Computed values

| Crystal | Symmetry | Functional | Unit-cell volume [Å³] | Number of atoms in the cell | Volume per atom [Å³] |
|---|---|---|---|---|---|
| Zn$_5$CdTe$_6$ | P31m | bond-order (force field) | 340.9 | 12 | 28.41 |